Calculated properties

With r²SCAN+rVV10, we obtain for Sn3Se2I2 (C2/m) a ΔE_hull of 44 meV per atom, a cohesion energy of 3.13 eV per atom, a ρ_calc of 5.33 g/cm^3 and a ΔE_f with SOC of -0.439 eV per atom.
With r²SCAN, we obtain for PtAl8 (I4/mmm) a per-atom electron population of the occupied Pt(5d) states of 9.0, a band center ε_5d − E_F of occupied Pt states of -4.51 eV, a per-atom electron population of the occupied Al(3p) states of 2.1 and a band center ε_3p − E_F of occupied Al states of -4.63 eV.
With r²SCAN, we obtain for YTaRu4Sn2 (I41/amd) a modulus of rigidity of 108 GPa and a Young's modulus (Y) of 275 GPa.
With r²SCAN+rVV10, we obtain for a SiO2(10-10) [P3221]/Sr3BiN(110) [Pm-3m] junction a minimum atom–atom distance between film and substrate of 1.67 Å and an interface dipole barrier of 4.86 eV.
With r²SCAN, we obtain for Hf10RuSb5 (I422) a per-atom electron population of the occupied Hf(5d) states of 3.2, a band center ε_5d − E_F of occupied Hf states of -2.07 eV, a per-atom electron population of the occupied Ru(4d) states of 7.3, a band center ε_4d − E_F of occupied Ru states of -2.59 eV, a per-atom electron population of the occupied Sb(5s) states of 1.4 and a band center ε_5s − E_F of occupied Sb states of -10.68 eV.
Calculations on AgCd(SO4)2 (C2/m) with r²SCAN yield an electron effective mass perpendicular to the bc plane of 2.8 m_e, an electron mass parallel to the b-axis of 3.4 m_e and an electron effective mass m_e* along the c direction of 27 m_e.
With r²SCAN+rVV10 with HSE06 band edges, we obtain for CuGaS2(110) [I-42d] covered by SiC(110) [F-43m] a valence band discontinuity ΔE_v (positive if higher in SiC) of -0.37 eV and a conduction band discontinuity ΔE_c (positive if higher in SiC) of -0.33 eV.
Calculations on Ba2ZnF6 (I4/mmm) (-3% biaxial strain in the (110) plane, other dimensions held) with HSE06+BSE yield a lowest direct exciton binding energy of 1.455 eV, an energy of the first bright exciton of 7.432 eV and a BSE refractive index at 589 nm of 1.641.
With r²SCAN, we obtain for CaZnIn4 (Cmcm) a width of the hyperbolic region of 0.00 eV and an average interband ε₂ between 800 and 2500 nm of 65.
Calculations on Rh2CuGe (P4/mmm) with r²SCAN yield a perceptual lightness L* of 77, an a* of 1, a yellowness (b*) of 0.00 and a CIELAB chroma C* of 1.
Calculations on Lu4Hf3O12 (P-1) with r²SCAN yield an elastic constant C11 of 308 GPa, an elastic constant C12 of 148 GPa, an elastic constant C13 of 138 GPa, an elastic constant C22 of 253 GPa, an elastic constant C23 of 133 GPa and an elastic constant C33 of 274 GPa.
Calculations on MgCdSb4 (C2221) with r²SCAN+rVV10 yield a modulus of rigidity of 20 GPa and a Young's modulus (Y) of 50 GPa.
With r²SCAN+rVV10, we obtain for a Co(100) [Fm-3m]/ScF3(100) [Pm-3m] junction a minimum atom–atom distance between film and substrate of 2.12 Å and an interface dipole barrier of -0.42 eV.
With GGA-PBEsol, we obtain for Rb2K2Zn2SiGe (Cm) (Cm ordering, 67% unlike pairs) an enthalpy of formation of 0.0 eV per atom.
With r²SCAN, we obtain for Zr5CuGe3 (P63/mcm) an imaginary part of the interband dielectric function at 3 eV of 14 and an imaginary part of the interband dielectric function at 5 eV of 14.
Calculations on Hg4ZnBr10 (R-3m) with HSE yield a calculated band-gap energy of 2.8 eV.
Experimentally, unstrained TiGe (Pnma) has a resistivity of 152.2 μΩ cm (298 K). Calculations on TiGe (Pnma) (on the lattice of TiSi) with r²SCAN (remark: doubtful) yield an electrical resistivity at 300 K of 22 uOhm cm.
Calculations on ullmannite-type IrSbS with r²SCAN yield a highest polar longitudinal optical phonon frequency of 358 cm-1.
Calculations on Cr2CP2 (R-3m) with HSE06+D3(BJ) yield a minimum optical phonon frequency ω_min at the Γ point (imaginary modes negative) of 189.3 cm-1.
With SCAN, we obtain for LiY2Ru (P4/mbm) a ρ_calc of 5.62 g/cm^3 and a total density of states (TDOS) at E_F of 0.57 per eV per atom.
Calculations on Ba2ScGaSe5 (Cmc21) with r²SCAN+rVV10 yield a modulus of rigidity of 22.8 GPa, a Young's modulus (Y) of 58.1 GPa, a Poisson's ratio ν of 0.27, a ρ_calc of 5.18 g/cm^3, a modulus of hydrostatic compression of 42.1 GPa and a universal anisotropy of 0.86.
Calculations on Sc2Ir4GaAl (P4/mmm) with r²SCAN yield a D(E_F) of 0.071 per eV per atom.
With r²SCAN with HSE06 band edges, we obtain for Cl_S in Sc4SeS5 (C2/m) (4i site at (0.34, 0, 0.67), under the growth conditions most favorable for the defect) (remark: Its formation energy is below zero at every Fermi level, so either the crystal takes up this defect in bulk, or a competing phase that would limit it isn't listed) a ΔE_f(q = +1) with the Fermi energy at the VBM of -1.86 eV and a ΔE_f(q = 0) with the Fermi energy at the VBM of -0.89 eV.
Calculations on Au4Ga3IrO8 (P63/mmc) (temperature: 300, grain: 50) with Boltzmann equation in PET-MAD, on a structure that the potential relaxed and DFT didn't yield a directionally averaged lattice contribution to the thermal conductivity at 300 K (MLFF + BTE) of 14.90 W/(m K), a lattice thermal conductivity along the most conductive direction at 300 K from the Boltzmann transport equation with a machine-learned potential of 18.57 W/(m K), a lowest principal lattice thermal conductivity (LTC) at 300 K from a phonon BTE calculation with a machine learning potential (MLP) of 13.07 W/(m K), a MLIP-based Boltzmann-transport lattice thermal conductivity anisotropy (highest/lowest direction) at 300 K of 1.42, an average lattice thermal conductivity without isotope scattering at 300 K from the Boltzmann transport equation with a machine-learned interatomic potential of 15.47 W/(m K) and an average fractional linewidth Γ/ω at T = 300 K from the phonon BTE with an ML potential of 1.46 %.